DFT results

HSE gives chalcopyrite magnesium silicon arsenide a hole Fermi surface complexity factor (HSE06) of 0.9, a minimum effective mass of holes over all directions at the HSE06 level of 0.24 m_e, a largest eigenvalue of the HSE06 hole effective mass tensor of 0.51 m_e, a minimum same-k energy spacing between the topmost valence band and the next near the valence band maximum in HSE06 of 0.23 eV, an assured N_v*K* for holes (HSE06) of 0.9 and an assured hole density-of-states effective mass (HSE06) of 0.35 m_e.
HSE gives CuZn₂GaTe₄ (space group I-42m, No. 121) a hole Fermi surface complexity factor (HSE06) of 1.5, a minimum effective mass of holes over all directions at the HSE06 level of 0.42 m_e, a largest eigenvalue of the HSE06 hole effective mass tensor of 0.42 m_e, a minimum same-k energy spacing between the topmost valence band and the next near the valence band maximum in HSE06 of 0.02 eV, an assured N_v*K* for holes (HSE06) of 1.5 and an assured hole density-of-states effective mass (HSE06) of 0.55 m_e.
HSE predicts that Ge3SiS8 (space group Cc) has a hole Fermi surface complexity factor (HSE06) of 1.9, a minimum effective mass of holes over all directions at the HSE06 level of 0.81 m_e, a largest eigenvalue of the HSE06 hole effective mass tensor of 14.61 m_e, a minimum same-k energy spacing between the topmost valence band and the next near the valence band maximum in HSE06 of 0.00 eV, an assured N_v*K* for holes (HSE06) of 1.9 and an assured hole density-of-states effective mass (HSE06) of 1.82 m_e.